Calculated properties

## K3LaTh2Te6 (C2/m)
r²SCAN+rVV10 results
cell volume (Z = 2): 876.7 Å³
volume per atom: 36.53 Å³

## IrTiZn (P63/mmc)
r2SCAN results
conventional cell volume (Z = 2): 86.88 Å³

## AlPSe2Te2 (P1)
MACE-MPA-0 (machine-learned potential) results
unit-cell volume (6 atoms): 188.2 Å³

## Ba3LaO9Y3 (R3)
MACE-MPA-0+D3(BJ) (machine-learned potential) results
cell volume (hexagonal axes, 48 atoms): 860.9 Å³
volume per atom: 17.93 Å³

## AgAu2Mg3Pt2 (R-3m)
MACE-MPA-0 (machine-learned potential) results
conventional cell volume (hexagonal axes, Z = 6): 827.2 Å³

## K9Sb7Sc6Se24 (C2/m)
r²SCAN+rVV10 results
cell volume (92 atoms): 2489 Å³

## ZrSnGeO6 (Pca21)
r²SCAN+U+rVV10 results
volume of the unit cell: 391.7 Å³
number of atoms in the cell: 36

## BS (Pnnm)
r²SCAN+rVV10 results
cell volume: 103.0 Å³
number of atoms in the cell: 8

## Co3Ge2Ni2Si3 (Cmmm)
PBE+D3(BJ) results
unit cell volume: 238.5 Å³
number of atoms in the cell: 20
volume per atom: 11.92 Å³

## PbSnTe4Zn2 (Pmmm)
PBEsol results
unit-cell volume (8 atoms): 221.9 Å³

## Mg4Rh5Sc (P4/mmm)
SevenNet-0 (machine-learned potential) results
unit cell volume: 156.8 Å³
number of formula units Z: 1

## cubic F6KRb2Sc
r2SCAN results
volume of the conventional unit cell: 734.0 Å³
number of atoms in the cell: 40
volume per atom: 18.35 Å³

## InLuMg2Y2 (P-3m1)
HSE06 results
volume of the conventional unit cell (Z = 1): 158.7 Å³
volume per atom: 26.45 Å³

## CoNi5 (Cmmm)
r²SCAN+rVV10 results
cell volume: 125.3 Å³
number of formula units Z: 2
volume per atom: 10.44 Å³

## Mg3SSi (Imma)
PBEsol results
conventional cell volume: 425.5 Å³
number of formula units Z: 4

## AsNi6Se2 (P-62m)
PBEsol results
volume of the unit cell (9 atoms): 111.9 Å³

## SrAuIn3 (I4mm)
r²SCAN+D3(BJ)+SOC results
cell volume: 257.2 Å³
number of atoms in the cell: 10

## Br2FY (P63/mmc)
HSE06+D3 results
cell volume (Z = 2): 194.8 Å³
volume per atom: 24.35 Å³

## Ag2O2Pd (Immm)
r2SCAN results
cell volume (10 atoms): 136.2 Å³
volume per atom: 13.62 Å³

## ZrSn2S4Se2 (Cm)
r²SCAN+D3(BJ) results
unit-cell volume: 429.6 Å³
number of formula units Z: 2
volume per atom: 23.87 Å³

## Fe3Mn (Imm2)
r2SCAN results
volume of the unit cell (8 atoms): 102.7 Å³
volume per atom: 12.84 Å³

## lonsdaleite (C) (P63/mmc)
r²SCAN-L results
cell volume V: 22.81 Å³
number of atoms in the cell: 4

## Li10Na2SbSn3 (P4/mmm)
r2SCAN results
cell volume V (16 atoms): 304.3 Å³

## BiFO3S (P21/m)
r2SCAN results
cell volume (12 atoms): 208.3 Å³

## Cu3Sb3Y (P63/m)
r²SCAN+rVV10 results
conventional cell volume: 277.3 Å³
number of formula units Z: 2
volume per atom: 19.81 Å³

## AlBN3Sc (P3m1)
PET-OMat-S (machine-learned potential) results
unit cell volume: 125.1 Å³
number of formula units Z: 2

## AgSiZr (P-6m2)
PET-OMAD-S (machine-learned potential) results
cell volume (3 atoms): 51.52 Å³
volume per atom: 17.17 Å³

## YRh5 (P6/mmm)
r2SCAN results
cell volume (Z = 1): 99.78 Å³

## BaO8P2Te (C2/m)
PBEsol results
cell volume V: 357.2 Å³
number of atoms in the cell: 24
volume per atom: 14.88 Å³

## MgSe4Zn3 (P-43m)
PBEsol+D3 results
volume of the conventional unit cell: 180.8 Å³
number of formula units Z: 1

## Fe6Ga6Tb (Immm)
r2SCAN results
unit cell volume: 369.7 Å³
number of formula units Z: 2

## In2Sr (P63/mmc)
r2SCAN results
cell volume V: 178.8 Å³
number of atoms in the cell: 6